At the GAM level, RbKLi<sub>2</sub>S<sub>2</sub> (P4mm) shows a unit cell volume of 141.2 Å³ and a number of formula units Z of 1.
At the r2SCAN level, K4CdAs2 (R-3m) shows a cell volume V (hexagonal axes) of 807.3 Å³, a number of formula units Z of 3 and a volume per atom of 38.44 Å³.
At the EAM (force field) level, Ag<sub>7</sub>Pb (Fm-3m) shows a volume of the unit cell of 598.1 Å³ and a number of formula units Z of 4.
At the HISS+SOC level, VWIr<sub>2</sub> (Cmmm) shows a cell volume V (8 atoms) of 112.5 Å³.